DFT results

- Cu2MnV3S8 [R3m]: r²SCAN+rVV10 volume 16.9 Å³/atom
- Cu2HgZnBr6 [C2]: r²SCAN+rVV10 volume 26.6 Å³/atom
- CuAg3Hg2Si2S8 [P1], under an applied pressure of 1.5 GPa: DFT-r2SCAN volume 21.1 Å³/atom
- LaPtSiN [P4/nmm]: r²SCAN-L volume 16.9 Å³/atom
- Fe2Pt [Pnma]: DFT-r2SCAN volume 13.4 Å³/atom
- HfMoS3Te [P3m1]: rVV10 volume 22.2 Å³/atom
- Sc2HfAl [P4/mmm]: DFT-r2SCAN volume 21.4 Å³/atom
- CrPd3 [I4/mmm], -2.4% equibiaxial strain in (001): rMS-RPBEl (remark: doubtful) volume 14.4 Å³/atom
- PdCu4In3 [P3m1]: PET-OMat-S (machine-learned potential) volume 17.3 Å³/atom
- MgYNO [P4/mmm]: DFT-PBEsol volume 12.5 Å³/atom
- Li2PbCd21Se24 [R3]: r²SCAN+rVV10 volume 28.2 Å³/atom
- Ta3MoCo2Cu2 [P4mm]: DFT-r2SCAN volume 14.3 Å³/atom